Computed values

Calculations on hexagonal Zr3NiAl3Ge2 (zirconium nickel aluminum germanide) in P-62m, hexagonal with r²SCAN yield a n(Zr 4d) per atom summed over filled states of 3.2, a Zr 4d-band center vs. E_F (occupied states) of -2.39 eV, a n(Ni 3d) per atom summed over filled states of 8.9, a Ni 3d-band center vs. E_F (occupied states) of -2.49 eV, a n(Al 3p) per atom summed over filled states of 2.2 and an Al 3p-band center vs. E_F (occupied states) of -3.84 eV.

With r²SCAN, we obtain for cubic HgCd3S4 (mercury cadmium sulfide) in P-43m, cubic a powder d_eff of 23.4 pm/V, a maximum SHG coefficient d for parallel pump and harmonic polarizations of 32.0 pm/V, a refractive index n of 2.501 and a Miller's delta of 0.162 pm/V.

Calculations on orthorhombic La2Cu2O5 (lanthanum copper oxide) in Ima2, orthorhombic with HSE yield a computed band-gap energy of 1.73 eV.

With HSE, we obtain for the (100) surface of SrSi2B2O8 in Pnma (ending in O (out of 3 O) over 2 B, 2 O (out of 3 O), 2 O, Sr, 2 O, 2 Si, O, O, 2 Si, 2 O, Sr, 2 O and 3 O, from the bulk band edges) a surface EA of 0.46 eV.

With r²SCAN, we obtain for triclinic Cu4Au3Al2 intermetallic in P-1, triclinic a real part of the dielectric constant at a wavelength of 633 nm of -11 and an ε″(633 nm) of 9.2.

With HISS, we obtain for trigonal HgZn3Se3Te in P3m1, trigonal a computed minimum direct band gap of 0.653 eV and a m_h* (harmonic average over directions) of 0.263 mₑ.

Calculations on a Bi dopant on an Ag site (BiAg) (3-fold site) in trigonal Ag5Pb2O6 (silver lead oxide) in P-31m, trigonal (1-in-10 replacement) with vdW-DF3-opt1 yield a density of electronic states g(E) within roughly 0.4 eV on either side of the Fermi level of 0.246 states/eV per atom.

Calculations on p-type conduction in monoclinic Ag4P2S7 in C2/c, monoclinic with r²SCAN + SOC yield a maximum PF/τ at room temperature of 7.6 ×10¹⁰ W/(m K² s) and a maximum PF/τ at 600 K of 13 ×10¹⁰ W/(m K² s).